Computed values

Y3Lu3WO12 [No. 146] | r2SCAN+D3(BJ) | volume of the unit cell (hexagonal axes, Z = 3): 742.2 Å³
4H-BaMnO2 | r2SCAN+U | volume of the unit cell: 1098 Å³ | number of formula units Z: 16
SnPbAl4O8 [No. 6] | SevenNet-0+D3(BJ) (machine-learned potential) | volume of the unit cell (14 atoms): 199.1 Å³
InBiO4 [No. 65] | r²SCAN | volume of the unit cell (12 atoms): 161.3 Å³
InGaAs2 [Cm] | LDA | volume of the unit cell: 397.0 Å³ | number of atoms in the cell: 16
Mn2RuSi [F-43m] | OFR2 (remark: doubtful) | volume of the unit cell: 187.7 Å³ | number of formula units Z: 4 | volume per atom: 11.73 Å³
HfMoC2 [No. 123] | PBEsol | volume of the unit cell: 44.28 Å³ | number of formula units Z: 1 | volume per atom: 11.07 Å³
Ba2RuZnN [P4/mmm] | HSE06 | volume of the unit cell: 125.2 Å³ | number of atoms in the cell: 5 | volume per atom: 25.03 Å³